First-principles data

[r²SCAN] OsCo₃YB₄ (Pc): magnetic moment per formula unit = 1.91 μB
[GGA-PBEsol] Co3Cu (Imm2) (remark: another spin order may be lower): magnetic moment per formula unit = 4.74 μB
[PBE+U] FeScSrO₄ (P2₁2₁2₁): magnetic moment per formula unit = 0.00 μB
[r²SCAN] AlBe₃LiO₅ (P3m1): magnetic moment per formula unit = 0.00 μB
[r²SCAN] Ti7Ge (Ama2): magnetic moment per formula unit = 0.29 μB
[r²SCAN] In₄IrSc₅ (P4/mmm): magnetic moment per formula unit = 0.46 μB
[GGA-PBEsol] Pd₂Fe₃Re₃ (Amm2) (remark: another spin order may be lower): magnetic moment per formula unit = 3.76 μB
[r²SCAN] Pd₆RhCr (P4/mmm) (remark: doubtful): magnetic moment per formula unit = 0.00 μB
[HSE] orthorhombic LaScO3 (Pnma): magnetic moment per formula unit = 0.00 μB
[r2SCAN+rVV10] Bi₃Sn₃Zr₁₀ (P6̄2m): magnetic moment per formula unit = 0.00 μB
[r2SCAN+rVV10] CrBaC (P4/nmm): magnetic moment per formula unit = 0.00 μB
[r²SCAN] Mn7Pd9 (I4/mmm): magnetic moment per formula unit = 4.45 μB
[r²SCAN] RuCu₃Ag₄Co₄ (Cm) (remark: another spin order may be lower): magnetic moment per formula unit = 9.23 μB
[r²SCAN] IrCaSi (P2₁3): magnetic moment per formula unit = 0.00 μB
[WC] NiPd3Au2Zn2 (Fmmm) (remark: another spin order may be lower): magnetic moment per formula unit = 0.54 μB
[GGA-PBE] Be₃Pt₃Ni₂ (P4/mmm): magnetic moment per formula unit = 0.00 μB